We ran MS-B86bl on CrB-type YGe (Cmcm) (-3.6% uniaxial strain along [100], other dimensions held) and found that its density of states within about 0.2 eV of the Fermi level is 0.503 states/eV per atom, its mean Fermi velocity is 4.622 10⁵ m/s and its uniaxial stress, positive in tension is -6.088 GPa.